Simulation summary

Crystal; Space group; Case; Theory; Result
perovskite lanthanum tungsten nitride; -; temperature: 300 K; DFT-r2SCAN; "wavenumber below which vibrational modes carry 50% of the heat current 79 cm^-1; wavenumber below which vibrational modes carry 90% of the heat current 347 cm^-1"
tetragonal ZnIr4La2Ge3; P-4m2; -; DFT-r2SCAN; "ωp 3.55 eV; rms electron group velocity at EF 3.84 ×10⁵ m/s; product of resistivity and mean free path 16.6 ×10⁻¹⁶ Ω m²; lowest free-carrier plasma energy 2.81 eV; maximum Drude plasma frequency 3.87 eV; ρλ product along the best axis 15.0 ×10⁻¹⁶ Ω m²"
orthorhombic ZnSc2Sb; Amm2; -; DFT-r2SCAN; "abs(CQ) for Sb 100 MHz; highest nuclear quadrupole resonance frequency of antimony 27.8 MHz"
monoclinic AuCuBa2As2; C2/m; -; MACE-MPA-0 (machine-learned potential); "polycrystalline transverse sound velocity 2.127 km/s; elastic Debye temperature θD 233.9 K"
melt-quenched amorphous Ge0.115As0.24Te0.561Se0.084; -; -; a learned potential; "specific mass 5.176 g/cc; total atomic number density 29.81 atoms/nm³; average coordination number 2.574"
orthorhombic Mn2Zn4K2Si4O15; Imm2; -; r²SCAN+U; "phonon free energy at 50 K 75 meV per atom; phonon free energy at 100 K 73 meV per atom; phonon free energy at 200 K 63 meV per atom; phonon free energy at 298 K 46 meV per atom; phonon free energy at 600 K -41 meV per atom; phonon free energy at 1000 K -210 meV per atom"
tetragonal HfAlNaO4; I-4; -; DFT-r2SCAN; formation enthalpy -3.05 eV per atom
tetragonal GaRhRuTa; I-4m2; -; DFT-r2SCAN; "nearest-neighbour Ru–Ga distance 2.68 Å; nearest-neighbour Ta–Rh distance 2.68 Å; nearest-neighbour Ta–Ru distance 2.68 Å"